Simulation summary

According to HSE06 with spin–orbit coupling, conduction electrons in cubic Lu$_3$TlC [Pm$\bar{3}$m] has a peak τ-scaled power factor σS²/τ at 300 K of 8.2 ×10¹⁰ W/(m K² s), a peak τ-scaled power factor σS²/τ at 600 K of 13 ×10¹⁰ W/(m K² s) and a peak τ-scaled power factor σS²/τ at 900 K of 21 ×10¹⁰ W/(m K² s).
According to r2SCAN+rVV10, rhombohedral Mg$_2$GeBi [R3m] has a real part of the relative permittivity at 633 nm of 11 and an imaginary part of the dielectric function at 633 nm of 13.
At the r2SCAN with spin–orbit coupling level, trigonal Sr$_2$O(OH)$_2$ [P$\bar{3}$m1] shows a r2SCAN-calculated gap including spin-orbit effects of 4.05 eV.
According to r2SCAN+rVV10, triclinic C$_{11}$H$_{13}$N$_5$O$_5$ [P1] has a convex hull distance ΔE$_{hull}$ of 180 meV/atom, a cohesive energy (E$_{coh}$) of 4.89 eV/atom and a density of 1.74 g/cm3.
According to r2SCAN+rVV10, a neutral Ag vacancy in Li2AgAs [Cmcm] (Ag-rich) has an E$_f$ of 0.67 eV.
At the r2SCAN meta-GGA level, triclinic BiHP$_4$O$_{12}$ [P$\bar{1}$] shows a Bader partial charge averaged over Bi sites of 2.26 e, a Bader partial charge averaged over H sites of 0.68 e, a Bader partial charge averaged over P sites of 3.88 e and a Bader partial charge averaged over O sites of -1.54 e.
According to r2SCAN meta-GGA, tetragonal Y$_2$CoGa$_4$Ge$_2$ [I4/mmm] has an Im ε$_{inter}$ at ħω = 0.5 eV of 19, an Im ε$_{inter}$ at ħω = 0.75 eV of 22, an Im ε$_{inter}$ at ħω = 1 eV of 20, an Im ε$_{inter}$ at ħω = 1.25 eV of 22, an Im ε$_{inter}$ at ħω = 1.5 eV of 27 and an Im ε$_{inter}$ at ħω = 2 eV of 20.
At the r2SCAN meta-GGA level, hexagonal DyMgAg [P$\bar{6}$2m] shows an avg. Bader vol. (Dy) of 20.4 Å³, an avg. Bader vol. (Mg) of 9.2 Å³ and an avg. Bader vol. (Ag) of 40.0 Å³.